crystal  space group  method  formation energy from the elements [eV/atom]
Mg2ZrBr6  P3m1  r2SCAN+rVV10  -1.6
LiZrIn2  Fm-3m  r2SCAN  -0.2
Lu2TeS2  Immm  r2SCAN  -2.1
3R-molybdenum sulfide selenide  -  r2SCAN+D4  -0.9
CdZnSe2  R3m  PET-OMAD-S (machine-learned potential)  -0.6
LaMn2B6  Immm  PBE  -0.5
UTeO6  R-3  r2SCAN  -2.1
Sr2ScRuO6  I4/m  r2SCAN  -2.8
RbLuF4  Pnma  r2SCAN  -3.9
Ni2Te  P4/nmm  PBE  -0.1
Zn3In2S4  P-4m2  r2SCAN+rVV10  -0.7
Na(HF)2F·H2O  C2/m  r2SCAN+rVV10  -1.8